Q: What does LDA give for AlGa$_{3}$P$_{3}$As (Amm2)?
A: The volume of the unit cell is 325.6 Å³ and the number of formula units Z is 2.

Q: What does SevenNet-0 (machine-learned potential) give for wolframite indium niobate?
A: The volume of the unit cell is 151.6 Å³, the number of atoms in the cell is 12 and the volume per atom is 12.64 Å³.

Q: What does r²SCAN give for GaPtLi$_{2}$ (F$\bar{4}$3m)?
A: The volume of the unit cell is 217.6 Å³, the number of atoms in the cell is 16 and the volume per atom is 13.60 Å³.

Task: estimate the r²SCAN result for TaNiP (Pnma).
Answer: volume of the unit cell 152.8 Å³ and number of atoms in the cell 12